Calculated properties

MoAl3 in No. 12, conduction-band electrons
functional: r2SCAN+SOC
remark: The undoped crystal's own electrons and holes change the coefficient by 10 μV/K or more up to 10¹⁹ per cm³ at 300 K, up to 10²⁰ at 600 K and up to 10²⁰ at 900 K, and the second set's often at heavier doping and lower temperature too. Those values hang on the overlap, and on giving electrons and holes the same relaxation time. HSE06 gives these bands a gap of 0.09 eV
Seebeck coefficient S at T = 600 K and doping concentration 1e+18 cm⁻³: -47 uV/K
Seebeck coefficient S at T = 600 K and doping concentration 1e+19 cm⁻³: -53 uV/K
Seebeck coefficient S at T = 600 K and doping concentration 1e+20 cm⁻³: -87 uV/K
Seebeck coefficient S at T = 600 K and doping concentration 1e+21 cm⁻³: -83 uV/K

HPC-Bi2O3, conduction-band electrons
functional: HSE06+SOC
Seebeck coefficient S at T = 600 K and doping concentration 1e+18 cm⁻³: -547 uV/K
Seebeck coefficient S at T = 600 K and doping concentration 1e+19 cm⁻³: -353 uV/K
Seebeck coefficient S at T = 600 K and doping concentration 1e+20 cm⁻³: -186 uV/K
Seebeck coefficient S at T = 600 K and doping concentration 1e+21 cm⁻³: -65 uV/K

La3BO3N2 in Pnma, holes
functional: r2SCAN+SOC
Seebeck coefficient S at T = 600 K and doping concentration 1e+18 cm⁻³: 662 uV/K
Seebeck coefficient S at T = 600 K and doping concentration 1e+19 cm⁻³: 464 uV/K
Seebeck coefficient S at T = 600 K and doping concentration 1e+20 cm⁻³: 270 uV/K
Seebeck coefficient S at T = 600 K and doping concentration 1e+21 cm⁻³: 102 uV/K

BaLaAuO3 in No. 63, hole transport
functional: r2SCAN+SOC
Seebeck coefficient S at T = 600 K and doping concentration 1e+18 cm⁻³: 767 uV/K
Seebeck coefficient S at T = 600 K and doping concentration 1e+19 cm⁻³: 569 uV/K
Seebeck coefficient S at T = 600 K and doping concentration 1e+20 cm⁻³: 371 uV/K
Seebeck coefficient S at T = 600 K and doping concentration 1e+21 cm⁻³: 174 uV/K

L12 TiPt3 in Pm-3m, electrons
functional: r2SCAN+SOC
remark: The undoped crystal's own electrons and holes change the coefficient by 10 μV/K or more up to 10²¹ per cm³ at 300 K, up to 10²¹ at 600 K and up to 10²¹ at 900 K, and the second set's often at heavier doping and lower temperature too. Those values hang on the overlap, and on giving electrons and holes the same relaxation time. HSE06 gives these bands no gap
Seebeck coefficient S at T = 600 K and doping concentration 1e+18 cm⁻³: -22 uV/K
Seebeck coefficient S at T = 600 K and doping concentration 1e+19 cm⁻³: -22 uV/K
Seebeck coefficient S at T = 600 K and doping concentration 1e+20 cm⁻³: -23 uV/K
Seebeck coefficient S at T = 600 K and doping concentration 1e+21 cm⁻³: -32 uV/K

Pt9Cu3B5 in No. 189, hole transport
functional: HSE06+SOC
Seebeck coefficient S at T = 600 K and doping concentration 1e+18 cm⁻³: -19 uV/K
Seebeck coefficient S at T = 600 K and doping concentration 1e+19 cm⁻³: -19 uV/K
Seebeck coefficient S at T = 600 K and doping concentration 1e+20 cm⁻³: -19 uV/K
Seebeck coefficient S at T = 600 K and doping concentration 1e+21 cm⁻³: -18 uV/K

Ba4O3F2 in C2/m, electrons
functional: HSE06+SOC
Seebeck coefficient S at T = 600 K and doping concentration 1e+18 cm⁻³: -588 uV/K
Seebeck coefficient S at T = 600 K and doping concentration 1e+19 cm⁻³: -392 uV/K
Seebeck coefficient S at T = 600 K and doping concentration 1e+20 cm⁻³: -210 uV/K
Seebeck coefficient S at T = 600 K and doping concentration 1e+21 cm⁻³: -53 uV/K

rhombohedral Bi in No. 166, conduction-band electrons
functional: HSE06+SOC
Seebeck coefficient S at T = 600 K and doping concentration 1e+18 cm⁻³: -50 uV/K
Seebeck coefficient S at T = 600 K and doping concentration 1e+19 cm⁻³: -69 uV/K
Seebeck coefficient S at T = 600 K and doping concentration 1e+20 cm⁻³: -84 uV/K
Seebeck coefficient S at T = 600 K and doping concentration 1e+21 cm⁻³: -81 uV/K

MoO3 in No. 62, hole transport
functional: r2SCAN+SOC
Seebeck coefficient S at T = 600 K and doping concentration 1e+18 cm⁻³: 822 uV/K
Seebeck coefficient S at T = 600 K and doping concentration 1e+19 cm⁻³: 624 uV/K
Seebeck coefficient S at T = 600 K and doping concentration 1e+20 cm⁻³: 426 uV/K
Seebeck coefficient S at T = 600 K and doping concentration 1e+21 cm⁻³: 231 uV/K

CaSc2TiO6 in R3, electrons
functional: r2SCAN+SOC
remark: The electrons are so heavy that they may hop rather than move in bands, which the calculation assumes
Seebeck coefficient S at T = 600 K and doping concentration 1e+18 cm⁻³: -891 uV/K
Seebeck coefficient S at T = 600 K and doping concentration 1e+19 cm⁻³: -693 uV/K
Seebeck coefficient S at T = 600 K and doping concentration 1e+20 cm⁻³: -494 uV/K
Seebeck coefficient S at T = 600 K and doping concentration 1e+21 cm⁻³: -295 uV/K

Ag3NSeO3 in No. 161, conduction-band electrons
functional: HSE06+SOC
Seebeck coefficient S at T = 600 K and doping concentration 1e+18 cm⁻³: -477 uV/K
Seebeck coefficient S at T = 600 K and doping concentration 1e+19 cm⁻³: -282 uV/K
Seebeck coefficient S at T = 600 K and doping concentration 1e+20 cm⁻³: -112 uV/K

In2Si2O7 in No. 12, conduction-band electrons
functional: r2SCAN+SOC
Seebeck coefficient S at T = 600 K and doping concentration 1e+18 cm⁻³: -460 uV/K
Seebeck coefficient S at T = 600 K and doping concentration 1e+19 cm⁻³: -266 uV/K
Seebeck coefficient S at T = 600 K and doping concentration 1e+20 cm⁻³: -102 uV/K

Ca2ZnPN in No. 11, hole transport
functional: HSE06+SOC
Seebeck coefficient S at T = 600 K and doping concentration 1e+18 cm⁻³: 535 uV/K
Seebeck coefficient S at T = 600 K and doping concentration 1e+19 cm⁻³: 339 uV/K
Seebeck coefficient S at T = 600 K and doping concentration 1e+20 cm⁻³: 162 uV/K
Seebeck coefficient S at T = 600 K and doping concentration 1e+21 cm⁻³: 41 uV/K

MgCdTe2 in No. 26, conduction-band electrons
functional: r2SCAN+SOC
Seebeck coefficient S at T = 600 K and doping concentration 1e+18 cm⁻³: -354 uV/K
Seebeck coefficient S at T = 600 K and doping concentration 1e+19 cm⁻³: -171 uV/K
Seebeck coefficient S at T = 600 K and doping concentration 1e+20 cm⁻³: -63 uV/K

farringtonite Mg3(PO4)2, conduction-band electrons
functional: r2SCAN+SOC
Seebeck coefficient S at T = 600 K and doping concentration 1e+18 cm⁻³: -496 uV/K
Seebeck coefficient S at T = 600 K and doping concentration 1e+19 cm⁻³: -300 uV/K
Seebeck coefficient S at T = 600 K and doping concentration 1e+20 cm⁻³: -126 uV/K

BaAg2TiF8 in P2/m, holes
functional: r2SCAN+SOC
remark: The holes are so heavy that they may hop rather than move in bands, which the calculation assumes
Seebeck coefficient S at T = 600 K and doping concentration 1e+18 cm⁻³: 791 uV/K
Seebeck coefficient S at T = 600 K and doping concentration 1e+19 cm⁻³: 593 uV/K
Seebeck coefficient S at T = 600 K and doping concentration 1e+20 cm⁻³: 394 uV/K
Seebeck coefficient S at T = 600 K and doping concentration 1e+21 cm⁻³: 189 uV/K

Cs3TiF7 in No. 127, conduction-band electrons
functional: HSE06+SOC
remark: The electrons are so heavy that they may hop rather than move in bands, which the calculation assumes
Seebeck coefficient S at T = 600 K and doping concentration 1e+18 cm⁻³: -858 uV/K
Seebeck coefficient S at T = 600 K and doping concentration 1e+19 cm⁻³: -659 uV/K
Seebeck coefficient S at T = 600 K and doping concentration 1e+20 cm⁻³: -461 uV/K
Seebeck coefficient S at T = 600 K and doping concentration 1e+21 cm⁻³: -260 uV/K

Rb2ThF6 in No. 189, conduction-band electrons
functional: HSE06+SOC
Seebeck coefficient S at T = 600 K and doping concentration 1e+18 cm⁻³: -555 uV/K
Seebeck coefficient S at T = 600 K and doping concentration 1e+19 cm⁻³: -358 uV/K
Seebeck coefficient S at T = 600 K and doping concentration 1e+20 cm⁻³: -173 uV/K
Seebeck coefficient S at T = 600 K and doping concentration 1e+21 cm⁻³: -35 uV/K

orthorhombic LiInS2, hole transport
functional: HSE06+SOC
Seebeck coefficient S at T = 600 K and doping concentration 1e+18 cm⁻³: 699 uV/K
Seebeck coefficient S at T = 600 K and doping concentration 1e+19 cm⁻³: 501 uV/K
Seebeck coefficient S at T = 600 K and doping concentration 1e+20 cm⁻³: 307 uV/K
Seebeck coefficient S at T = 600 K and doping concentration 1e+21 cm⁻³: 137 uV/K

Sb2AsS2 in C2/m, electrons
functional: HSE06+SOC
Seebeck coefficient S at T = 600 K and doping concentration 1e+18 cm⁻³: -482 uV/K
Seebeck coefficient S at T = 600 K and doping concentration 1e+19 cm⁻³: -293 uV/K
Seebeck coefficient S at T = 600 K and doping concentration 1e+20 cm⁻³: -132 uV/K
Seebeck coefficient S at T = 600 K and doping concentration 1e+21 cm⁻³: -71 uV/K

Zn2Ta2O7 in C2/m, holes
functional: r2SCAN+SOC
Seebeck coefficient S at T = 600 K and doping concentration 1e+18 cm⁻³: 782 uV/K
Seebeck coefficient S at T = 600 K and doping concentration 1e+19 cm⁻³: 584 uV/K
Seebeck coefficient S at T = 600 K and doping concentration 1e+20 cm⁻³: 386 uV/K
Seebeck coefficient S at T = 600 K and doping concentration 1e+21 cm⁻³: 193 uV/K

GeF3 in No. 225, hole transport
functional: HSE06+SOC
Seebeck coefficient S at T = 600 K and doping concentration 1e+18 cm⁻³: 760 uV/K
Seebeck coefficient S at T = 600 K and doping concentration 1e+19 cm⁻³: 562 uV/K
Seebeck coefficient S at T = 600 K and doping concentration 1e+20 cm⁻³: 363 uV/K
Seebeck coefficient S at T = 600 K and doping concentration 1e+21 cm⁻³: 162 uV/K

BaSrMgAsP in No. 36, hole transport
functional: r2SCAN+SOC
Seebeck coefficient S at T = 600 K and doping concentration 1e+18 cm⁻³: 601 uV/K
Seebeck coefficient S at T = 600 K and doping concentration 1e+19 cm⁻³: 405 uV/K
Seebeck coefficient S at T = 600 K and doping concentration 1e+20 cm⁻³: 228 uV/K
Seebeck coefficient S at T = 600 K and doping concentration 1e+21 cm⁻³: 93 uV/K

CaNbVO6 in No. 163, conduction-band electrons
functional: r2SCAN+SOC
remark: The electrons are so heavy that they may hop rather than move in bands, which the calculation assumes
Seebeck coefficient S at T = 600 K and doping concentration 1e+18 cm⁻³: -841 uV/K
Seebeck coefficient S at T = 600 K and doping concentration 1e+19 cm⁻³: -643 uV/K
Seebeck coefficient S at T = 600 K and doping concentration 1e+20 cm⁻³: -444 uV/K
Seebeck coefficient S at T = 600 K and doping concentration 1e+21 cm⁻³: -245 uV/K